## Ti2SbP in P63/mmc
DFT (r2SCAN) results
intraband plasma frequency: 2.29 eV
square root of the mean-square Fermi velocity: 3.30 ×10⁵ m/s
electrical resistivity times electron MFP: 33.6 ×10⁻¹⁶ Ω m²
plasma frequency along the direction where it is lowest: 2.27 eV
ħω_p (max): 2.33 eV
ρ_0λ along the best axis: 32.4 ×10⁻¹⁶ Ω m²

## LiAgHgSiSe3Te in #1
hybrid DFT (HSE06) results
calculated VBM–CBM gap: 1.33 eV

## TiNiCuIn in #216
DFT (r2SCAN) results
3d-projected electron count per Ti site in the occupied bands: 3.0
band center ε_3d − E_F of occupied Ti states: -1.92 eV
3d-projected electron count per Ni site in the occupied bands: 8.9
band center ε_3d − E_F of occupied Ni states: -1.93 eV
3d-projected electron count per Cu site in the occupied bands: 9.7
band center ε_3d − E_F of occupied Cu states: -3.51 eV

## film of rhombohedral RbLuSe2(11-20) on cubic Ge(110)
r²SCAN+rVV10 with HSE06 band edges results
VBM of RbLuSe2 relative to Ge: -1.62 eV
CBM of RbLuSe2 relative to Ge: 0.368 eV